Computed values

r²SCAN run on trigonal Hf3V8Mo (P3m1) finished: states at the Fermi level per eV per atom of its element (Hf 5d) = 1.24, states at the Fermi level per eV per atom of its element (V 3d) = 1.35, states at the Fermi level per eV per atom of its element (Mo 4d) = 0.77